First-principles data

When an Al atom occupying a Mg lattice site in ordered Mg₀.₅Zn₀.₅Se in Pmc2₁, No. 26 is calculated with r²SCAN+rVV10 with HSE06 band edges, the (0/+) donor level above the valence band is 2.96 eV and the (0/+) donor level below the conduction band is 0.04 eV.
When O on N's site in Ca4GeN4 in P21/c (site 4e at 0.09 0.75 0.51) is calculated with r²SCAN with HSE06 band edges, the (0/+) donor level above the valence band is 2.43 eV and the (0/+) donor level below the conduction band is 0.02 eV.
When a Si vacancy defect in sinoite (N₂OSi₂) is calculated with r2SCAN (remark: the host may rearrange around v_Si(-2); v_Si(-3) may not be converged; v_Si can rearrange into a lower defect), the (3-/2-) triple acceptor level above the valence band is 2.80 eV.
We ran HSE06 on an O atom occupying a F lattice site in BaF₆Si in R3̄m, No. 166 and found that its (0/+) donor level above the valence band is 1.40 eV, its (0/+) donor level below the conduction band is 8.77 eV, its (-/0) acceptor level above the valence band is 4.46 eV and its (-/0) acceptor level below the conduction band is 5.70 eV.
We ran HSE06 on a S atom occupying a F lattice site in Al₂B₂F₂O₆Sn in I4₁/amd, No. 141 and found that its (+/2+) double donor level above the valence band is 0.31 eV, its (+/2+) double donor level below the conduction band is 5.02 eV, its (0/+) donor level above the valence band is 1.30 eV, its (0/+) donor level below the conduction band is 4.03 eV, its (-/0) acceptor level above the valence band is 2.33 eV and its (-/0) acceptor level below the conduction band is 3.00 eV.
We ran HSE06 on interstitial O in Y2(CO3)3 in I213 and found that its (+/2+) double donor level above the valence band is 0.37 eV, its (+/2+) double donor level below the conduction band is 7.36 eV, its (0/+) donor level above the valence band is 1.78 eV and its (0/+) donor level below the conduction band is 5.95 eV.
When a La atom occupying a Ba lattice site in Ba₃O₆Y₂ in I4/mmm, No. 139 (site 2a at 0 0 0) is calculated with HSE06 (remark: further charges may be stable), the (0/+) donor level above the valence band is 3.94 eV and the (0/+) donor level below the conduction band is 0.04 eV.
We ran r²SCAN+rVV10 with HSE06 band edges on a H interstitial in BiPSr₂Zn in P2₁/m, No. 11 and found that its (0/+) donor level above the valence band is 0.00 eV, its (0/+) donor level below the conduction band is 0.83 eV, its (-/0) acceptor level above the valence band is 0.01 eV and its (-/0) acceptor level below the conduction band is 0.83 eV.
When a Mg atom occupying an Al lattice site in rhombohedral AlF₃ is calculated with HSE06 (remark: further charges may be stable), the (-/0) acceptor level above the valence band is 1.24 eV and the (-/0) acceptor level below the conduction band is 9.28 eV.
We ran r²SCAN with HSE06 band edges on a F atom occupying a S lattice site in AlCuS₂ in P4̄m2, No. 115 and found that its (-/+) transition level above the valence band is 1.71 eV and its (-/+) transition level below the conduction band is 1.04 eV.
When an As atom occupying a Si lattice site in moganite (O₂Si) in C2/c, No. 15 (site 8f at 0.17 0.25 0.15) is calculated with r²SCAN with HSE06 band edges, the (0/+) donor level above the valence band is 4.23 eV, the (0/+) donor level below the conduction band is 3.54 eV, the (-/0) acceptor level above the valence band is 4.53 eV and the (-/0) acceptor level below the conduction band is 3.24 eV.
We ran HSE06 on a Li atom occupying a Sr lattice site in F₄MgSr in Cmc2₁, No. 36 (remark: further charges may be stable) and found that its (0/+) donor level above the valence band is 0.87 eV, its (0/+) donor level below the conduction band is 8.25 eV, its (-/0) acceptor level above the valence band is 1.21 eV and its (-/0) acceptor level below the conduction band is 7.91 eV.
When a Ca interstitial in Ca₂O₇V₂ in C2/m, No. 12 is calculated with r²SCAN with HSE06 band edges, the (+/2+) double donor level above the valence band is 3.55 eV.
When an O vacancy defect in double perovskite Ba₂MgO₆W is calculated with HSE06 (remark: further charges may be stable), the (+/2+) double donor level above the valence band is 3.24 eV, the (+/2+) double donor level below the conduction band is 1.08 eV and the (0/+) donor level above the valence band is 3.98 eV.
We ran HSE06 on a C atom occupying an O site in amorphous Al₂SiO₅ (mean over sites) (remark: this method failed its lab check; a learned potential made the glass; HSE06 spreads holes too much in silica) and found that its (2-/-) double acceptor level above the valence band is 3.98 eV, its (2-/-) double acceptor level below the conduction band is 1.76 eV, its (0/2+) transition level above the valence band is 2.69 eV, its (0/2+) transition level below the conduction band is 3.04 eV, its (-/+) transition level above the valence band is 2.93 eV and its (-/+) transition level below the conduction band is 2.81 eV.
We ran DD-RSH-CAM on Bi vacancy in α-Mg3Bi2 in P-3m1 (remark: further charges may be stable) and found that its (0/+) donor level above the valence band is 0.18 eV and its (0/+) donor level below the conduction band is 0.00 eV.
When N vacancy in BaSiN2 in Cmce (site 8f at 0 0.1 0.42) is calculated with DD-RSH-CAM, the (-/0) acceptor level above the valence band is 3.55 eV, the (-/0) acceptor level below the conduction band is 1.25 eV, the (2-/-) double acceptor level above the valence band is 4.59 eV and the (2-/-) double acceptor level below the conduction band is 0.21 eV.
We ran PBE0 on Be on B's site next to C on B's site in BN in F-43m and found that its (2-/0) transition level above the valence band is 6.04 eV.
When Te on Ga's site in defect chalcopyrite ZnGa2Te4 in I-4 (site 2c at 0 0.5 0.25) is calculated with HSE06, the (0/+) donor level above the valence band is 0.62 eV, the (0/+) donor level below the conduction band is 1.18 eV, the (-/0) acceptor level above the valence band is 0.99 eV, the (-/0) acceptor level below the conduction band is 0.81 eV, the (2-/-) double acceptor level above the valence band is 1.68 eV and the (2-/-) double acceptor level below the conduction band is 0.12 eV.
When a Mg antisite on the As site in AsI₆MgRb in P312, No. 149 is calculated with r²SCAN+rVV10 with HSE06 band edges (remark: further charges may be stable), the (-/0) acceptor level above the valence band is 1.25 eV and the (-/0) acceptor level below the conduction band is 1.97 eV.
We ran HSE06 on Mg on Te's site in MgMoTeO6 in P21212 (remark: further charges may be stable) and found that its (2-/0) transition level above the valence band is 1.65 eV and its (2-/0) transition level below the conduction band is 2.54 eV.
When the O–O complex (O_N–O_N) in β-N₄Si₃ is calculated with HSE06 (remark: the host may rearrange around O_N–O_N(-2)), the (2-/0) transition level above the valence band is 4.27 eV and the (2-/0) transition level below the conduction band is 1.50 eV.
When a C atom occupying an O site in amorphous Y₂O₃ (mean over sites) is calculated with HSE06 (remark: this method failed its lab check; a learned potential made the glass), the (2-/-) double acceptor level above the valence band is 3.62 eV, the (2-/-) double acceptor level below the conduction band is 1.57 eV, the (0/2+) transition level above the valence band is 3.20 eV, the (0/2+) transition level below the conduction band is 2.00 eV, the (-/+) transition level above the valence band is 3.47 eV and the (-/+) transition level below the conduction band is 1.72 eV.
When a vanadium atom occupying a Si lattice site next to a C vacancy defect in 4H-CSi is calculated with HSE06, the (+/2+) double donor level above the valence band is 0.31 eV, the (+/2+) double donor level below the conduction band is 2.83 eV, the (0/+) donor level above the valence band is 1.47 eV, the (0/+) donor level below the conduction band is 1.67 eV, the (-/0) acceptor level above the valence band is 1.68 eV and the (-/0) acceptor level below the conduction band is 1.46 eV.